Simulation summary

* RbLaW2O8 (rubidium lanthanum tungsten oxide) (space group C2/m, no. 12), Ba_Rb center: r2SCAN with HSE06 band edges (remark: further charges may be stable) number of unpaired electrons per defect of charge +1 0.00, number of unpaired electrons per defect of charge 0 1
* CaZrV2O8 (calcium zirconium vanadium oxide) (space group I-4m2, no. 119), La_Ca center: r2SCAN with HSE06 band edges (remark: further charges may be stable) number of unpaired electrons per defect of charge +1 0.00, number of unpaired electrons per defect of charge 0 1